DFT-r2SCAN run on Mg6Pd2Pt (P-3m1) finished: unscreened plasma energy of free electrons = 6.40 eV, least unscreened plasma energy over polarisations = 6.13 eV, lowest plasmon = 8.65 eV, plasmonic quality −ε1/ε2 at 633 nm = 0.93, sunlight absorbed by an opaque piece = 25 %, daylight through a 10 nm film = 34 %
r²SCAN+rVV10 run on InSn2Se4 (indium tin selenide) (I-42d) finished: unscreened plasma energy of free electrons = 2.71 eV, least unscreened plasma energy over polarisations = 2.24 eV, lowest plasmon = 0.83 eV, width of clear window above plasmon = 0.00 eV, sunlight absorbed by an opaque piece = 64 %, daylight through a 10 nm film = 37 %
DFT-r2SCAN run on Zr2RhGe2 (zirconium rhodium germanide) (P4/mbm) finished: unscreened plasma energy of free electrons = 2.01 eV, least unscreened plasma energy over polarisations = 1.29 eV, lowest plasmon = 16.32 eV, sunlight absorbed by an opaque piece = 49 %, daylight through a 10 nm film = 21 %, width of hyperbolic range = 0.04 eV
DFT-r2SCAN run on Ni1 S2 Se3 Y6 (C2/m) finished: unscreened plasma energy of free electrons = 1.73 eV, least unscreened plasma energy over polarisations = 1.60 eV, lowest plasmon = 16.64 eV, sunlight absorbed by an opaque piece = 59 %, daylight through a 10 nm film = 57 %, width of hyperbolic range = 0.00 eV
DFT-r2SCAN run on B2 Ba1 O6 Y1 (R-3) finished: unscreened plasma energy of free electrons = 1.02 eV, least unscreened plasma energy over polarisations = 0.62 eV, lowest plasmon = 0.56 eV, width of clear window above plasmon = 0.18 eV, sunlight absorbed by an opaque piece = 90 %, daylight through a 10 nm film = 98 %
DFT-r2SCAN run on Li2CuP (lithium copper phosphide) (P6_3/mmc) finished: unscreened plasma energy of free electrons = 2.56 eV, least unscreened plasma energy over polarisations = 1.82 eV, lowest plasmon = 0.90 eV, width of clear window above plasmon = 0.71 eV, sunlight absorbed by an opaque piece = 70 %, daylight through a 10 nm film = 55 %
r²SCAN+rVV10 run on Ba-Mg-Bi compound BaMg6Bi4 (I4/mmm) finished: unscreened plasma energy of free electrons = 2.85 eV, least unscreened plasma energy over polarisations = 2.63 eV, lowest plasmon = 11.19 eV, sunlight absorbed by an opaque piece = 55 %, daylight through a 10 nm film = 31 %, width of hyperbolic range = 0.00 eV
DFT-r2SCAN run on Sr-La-Sn compound SrLa2Sn2 (P4/mbm) finished: unscreened plasma energy of free electrons = 1.44 eV, least unscreened plasma energy over polarisations = 1.02 eV, lowest plasmon = 11.87 eV, sunlight absorbed by an opaque piece = 49 %, daylight through a 10 nm film = 26 %, width of hyperbolic range = 0.00 eV
DFT-r2SCAN run on ScO (scandium oxide) (P6_3/mmc) finished: unscreened plasma energy of free electrons = 4.47 eV, least unscreened plasma energy over polarisations = 2.94 eV, lowest plasmon = 2.99 eV, interband onset = 3.34 eV, width of clear window above plasmon = 0.35 eV, sunlight absorbed by an opaque piece = 47 %
DFT-r2SCAN run on Y4AgZnAl2 (R-3m) finished: unscreened plasma energy of free electrons = 3.05 eV, lowest plasmon = 12.40 eV, sunlight absorbed by an opaque piece = 47 %, daylight through a 10 nm film = 25 %, width of hyperbolic range = 0.00 eV, mean interband ε2 from 800 to 2500 nm = 24
DFT-r2SCAN run on Ti4BC2 (Cmcm) finished: unscreened plasma energy of free electrons = 2.86 eV, least unscreened plasma energy over polarisations = 2.23 eV, lowest plasmon = 21.08 eV, sunlight absorbed by an opaque piece = 49 %, daylight through a 10 nm film = 26 %, width of hyperbolic range = 0.00 eV
r²SCAN+rVV10 run on CaIn2Bi5 (I4/mmm) finished: unscreened plasma energy of free electrons = 6.19 eV, least unscreened plasma energy over polarisations = 5.90 eV, lowest plasmon = 12.54 eV, plasmonic quality −ε1/ε2 at 633 nm = 1.1, sunlight absorbed by an opaque piece = 21 %, daylight through a 10 nm film = 17 %
DFT-r2SCAN run on NaRh6Si4 (sodium rhodium silicide) (P-6m2) finished: unscreened plasma energy of free electrons = 2.91 eV, least unscreened plasma energy over polarisations = 2.66 eV, lowest plasmon = 19.04 eV, sunlight absorbed by an opaque piece = 46 %, daylight through a 10 nm film = 23 %, width of hyperbolic range = 0.00 eV
DFT-r2SCAN run on Sb2 Si2 Ta1 Ti1 (P4mm) finished: unscreened plasma energy of free electrons = 3.14 eV, least unscreened plasma energy over polarisations = 1.99 eV, lowest plasmon = 18.70 eV, sunlight absorbed by an opaque piece = 50 %, daylight through a 10 nm film = 17 %, width of hyperbolic range = 0.00 eV
DFT-r2SCAN run on Sr-Mg-Pd-Ga compound SrMgPd2Ga2 (P-3m1) finished: unscreened plasma energy of free electrons = 5.57 eV, least unscreened plasma energy over polarisations = 2.97 eV, lowest plasmon = 12.74 eV, plasmonic quality −ε1/ε2 at 633 nm = 0.40, sunlight absorbed by an opaque piece = 31 %, daylight through a 10 nm film = 37 %
DFT-r2SCAN run on LaYRu2Zn (Imm2) finished: unscreened plasma energy of free electrons = 3.67 eV, least unscreened plasma energy over polarisations = 3.41 eV, lowest plasmon = 12.43 eV, sunlight absorbed by an opaque piece = 42 %, daylight through a 10 nm film = 23 %, width of hyperbolic range = 0.00 eV
DFT-r2SCAN run on Y-Mg-Pd compound YMg4Pd2 (P4_2/mnm) finished: unscreened plasma energy of free electrons = 4.41 eV, least unscreened plasma energy over polarisations = 4.28 eV, lowest plasmon = 10.70 eV, plasmonic quality −ε1/ε2 at 633 nm = 1.4, sunlight absorbed by an opaque piece = 24 %, daylight through a 10 nm film = 38 %
DFT-r2SCAN run on Sc6RuP2 (P-62m) finished: unscreened plasma energy of free electrons = 1.91 eV, least unscreened plasma energy over polarisations = 1.65 eV, lowest plasmon = 15.85 eV, plasmonic quality −ε1/ε2 at 633 nm = 0.02, sunlight absorbed by an opaque piece = 50 %, daylight through a 10 nm film = 40 %
DFT-r2SCAN run on SrCaSi3 (strontium calcium silicide) (Cmcm) finished: unscreened plasma energy of free electrons = 3.46 eV, least unscreened plasma energy over polarisations = 1.92 eV, lowest plasmon = 13.44 eV, plasmonic quality −ε1/ε2 at 633 nm = 0.09, sunlight absorbed by an opaque piece = 51 %, daylight through a 10 nm film = 62 %
DFT-r2SCAN run on Hf-Zr-Ni-In compound HfZrNi4In2 (P-6m2) finished: unscreened plasma energy of free electrons = 4.37 eV, least unscreened plasma energy over polarisations = 3.95 eV, lowest plasmon = 13.72 eV, sunlight absorbed by an opaque piece = 48 %, daylight through a 10 nm film = 30 %, width of hyperbolic range = 0.00 eV
DFT-r2SCAN run on Y-Ru-Zn compound Y3Ru3Zn (Cmcm) finished: unscreened plasma energy of free electrons = 3.02 eV, least unscreened plasma energy over polarisations = 2.71 eV, lowest plasmon = 12.16 eV, plasmonic quality −ε1/ε2 at 633 nm = 0.08, sunlight absorbed by an opaque piece = 42 %, daylight through a 10 nm film = 21 %
DFT-r2SCAN run on BiPtSe (P3m1) finished: unscreened plasma energy of free electrons = 5.55 eV, least unscreened plasma energy over polarisations = 4.53 eV, lowest plasmon = 9.28 eV, sunlight absorbed by an opaque piece = 40 %, daylight through a 10 nm film = 22 %, width of hyperbolic range = 0.00 eV
DFT-r2SCAN run on BaYAuSi3 (barium yttrium gold silicide) (Fmmm) finished: unscreened plasma energy of free electrons = 2.73 eV, least unscreened plasma energy over polarisations = 2.17 eV, lowest plasmon = 12.56 eV, sunlight absorbed by an opaque piece = 53 %, daylight through a 10 nm film = 23 %, width of hyperbolic range = 0.00 eV
DFT-r2SCAN run on Y-Ni-In compound YNi8In3 (R3m) finished: unscreened plasma energy of free electrons = 3.29 eV, least unscreened plasma energy over polarisations = 2.85 eV, lowest plasmon = 13.67 eV, plasmonic quality −ε1/ε2 at 633 nm = 0.61, sunlight absorbed by an opaque piece = 36 %, daylight through a 10 nm film = 32 %
DFT-r2SCAN run on Pt4B (platinum boride) (R-3m) finished: unscreened plasma energy of free electrons = 5.43 eV, least unscreened plasma energy over polarisations = 4.49 eV, plasmonic quality −ε1/ε2 at 633 nm = 0.78, sunlight absorbed by an opaque piece = 29 %, daylight through a 10 nm film = 29 %, width of hyperbolic range = 0.00 eV
DFT-r2SCAN run on Ba-Au-Sn-Bi compound Ba2Au3Sn4Bi (P-4m2) finished: unscreened plasma energy of free electrons = 3.41 eV, least unscreened plasma energy over polarisations = 1.71 eV, lowest plasmon = 11.15 eV, plasmonic quality −ε1/ε2 at 633 nm = 0.16, sunlight absorbed by an opaque piece = 40 %, daylight through a 10 nm film = 23 %
DFT-r2SCAN run on La-Mg-Pd compound La2MgPd (P4/mmm) finished: unscreened plasma energy of free electrons = 3.90 eV, least unscreened plasma energy over polarisations = 3.76 eV, lowest plasmon = 10.41 eV, plasmonic quality −ε1/ε2 at 633 nm = 0.15, sunlight absorbed by an opaque piece = 41 %, daylight through a 10 nm film = 29 %
DFT-r2SCAN run on Ta-Zn-Al compound Ta2ZnAl (Amm2) finished: unscreened plasma energy of free electrons = 3.95 eV, least unscreened plasma energy over polarisations = 2.56 eV, lowest plasmon = 18.76 eV, sunlight absorbed by an opaque piece = 45 %, daylight through a 10 nm film = 22 %, width of hyperbolic range = 0.00 eV
DFT-r2SCAN run on Ti-Rh-Pt compound Ti4Rh3Pt2 (C2/m) finished: unscreened plasma energy of free electrons = 2.94 eV, least unscreened plasma energy over polarisations = 2.19 eV, lowest plasmon = 12.70 eV, sunlight absorbed by an opaque piece = 41 %, daylight through a 10 nm film = 16 %, width of hyperbolic range = 0.00 eV
DFT-r2SCAN run on Y-Ag-Ga compound YAgGa2 (Cmcm) finished: unscreened plasma energy of free electrons = 4.30 eV, least unscreened plasma energy over polarisations = 3.90 eV, lowest plasmon = 13.67 eV, sunlight absorbed by an opaque piece = 43 %, daylight through a 10 nm film = 21 %, width of hyperbolic range = 0.00 eV
DFT-r2SCAN run on Rh2CrSb (rhodium chromium antimonide) (I4/mmm) finished: unscreened plasma energy of free electrons = 2.51 eV, lowest plasmon = 14.99 eV, sunlight absorbed by an opaque piece = 42 %, daylight through a 10 nm film = 18 %, width of hyperbolic range = 0.00 eV, mean interband ε2 from 800 to 2500 nm = 37
DFT-r2SCAN run on Zr-Ir compound ZrIr (P2_1/m) finished: unscreened plasma energy of free electrons = 4.83 eV, least unscreened plasma energy over polarisations = 3.63 eV, lowest plasmon = 15.37 eV, sunlight absorbed by an opaque piece = 43 %, daylight through a 10 nm film = 23 %, width of hyperbolic range = 0.00 eV